First-principles data

Compound, Space group, Method, Result
monoclinic Ca2MnAl2Si3O13, P2_1/m, r2SCAN+U, unit cell volume 476.7 Å³; number of atoms in the cell 42
monoclinic Rb3LiBe4As4, Cm, r2SCAN+rVV10, unit cell volume 601.9 Å³; number of formula units Z 2
tetragonal TaVPd, P4mm, DFT-r2SCAN, unit cell volume 92.72 Å³; number of atoms in the cell 6; volume per atom 15.45 Å³
rhombohedral InAlTe2, R-3m, optB88-vdW, unit cell volume (hexagonal axes) 361.9 Å³; number of atoms in the cell 12; volume per atom 30.16 Å³
Nb2NiAl8, P4/mmm, DFT-r2SCAN, unit cell volume 170.1 Å³; number of formula units Z 1
tetragonal Sr2CaZn, P4mm, r2SCAN+rVV10, unit cell volume 152.4 Å³; number of atoms in the cell 4
orthorhombic MoNiP, Pnma, DFT-r2SCAN, unit cell volume 145.8 Å³; number of atoms in the cell 12; volume per atom 12.15 Å³
monoclinic Zn5Se3STe, Cm, Stillinger-Weber (force field), unit cell volume (20 atoms) 468.1 Å³